Tl2SrCaBr6 (R3) by r2SCAN+rVV10 → ΔE_hull 52 meV/atom, E_coh per atom 3.54 eV atom⁻¹, crystal density 4.69 g cm⁻³, formation energy with SOC -1.727 eV atom⁻¹
cubic GaMo4S8 by r2SCAN shifted to the HSE06 gap → 589 nm absorption coefficient due to k-conserving transitions 8.7 per μm, theoretical maximum power conversion efficiency of a 0.5 μm thick solar cell from direct absorption 21.4 %
AgSO4·H2O (P-1) by DFT (r2SCAN) → T_ord (mean field) 27 K, Weiss constant θ -8.6 K, magnon bandwidth W 20 meV, max. magnon speed 7.5 km s⁻¹, smallest spin wave velocity 0.27 km s⁻¹
CsCuF5 (Immm) by MS1 (remark: doubtful: it includes the strain energy of another functional's geometry) → enthalpy of formation -1.70 eV atom⁻¹
Br1 F3 Hg2 (C2/m) by r2SCAN+rVV10 shifted to the HSE06 gap → RI at 589 nm (along b) 1.93, refractive index at 589 nm nearly normal to the ab plane 2.08, refractive index at 589 nm for light polarized at 9° to a 2.17
C34H22F4 (P-1) by hybrid DFT (HSE06) → computed VBM–CBM gap 2.74 eV
In6 O12 Te1 (R-3), antisite indium on the tellurium sublattice (In_Te) by hybrid DFT (HSE06) (remark: further charges may be stable) → (0/-) level relative to the valence band maximum 0.57 eV, (0/-) level's depth below the conduction band minimum 2.30 eV, (-/2-) level relative to the valence band maximum 1.07 eV, (-/2-) level's depth below the conduction band minimum 1.79 eV, (2-/3-) level relative to the valence band maximum 1.50 eV, (2-/3-) level's depth below the conduction band minimum 1.37 eV
Br1 Ce2 Cl3 H2 (P3m1) by r2SCAN+rVV10 → electron density-of-states effective mass 12 m0, effective density of states in the conduction band at 300 K 1.1e+21 per cm³, E(next same-spin CB) − E(lowest CB) 0.04 eV, energy offset to the CBM of the other spin channel 0.83 eV, hole mass 28 m0, valence-band density-of-states effective mass 15 m0
ordered PuOBr0.5Cl0.5 (P4mm) by r2SCAN+rVV10 shifted to the HSE06 gap → index of refraction at 589 nm for light polarized perpendicular to the c-axis 2.22, n (E ∥ c, λ = 589 nm) 2.20
Ag7 Pt1 (Fm-3m) by PBEsol+SOC → ħω_p 6.0 eV, Fermi velocity vF (rms) 1.00 ×10⁶ m/s, ħω_ln 12 meV, coupling-weighted RMS phonon energy 14 meV, EPC constant λ × second moment of the phonon energy ⟨ω²⟩ 19 meV², energy below which phonons contribute 50% of the EPC constant λ 13 meV
IrPd2Ga2 (Cmmm) by DFT (r2SCAN) (remark: elastically unstable) → crystal density 12.3 g cm⁻³
Gd1 Mo1 O4 (I4_1/amd) by r2SCAN+U (remark: has imaginary modes; without LO-TO splitting) → highest optical phonon frequency at Γ 888 cm⁻¹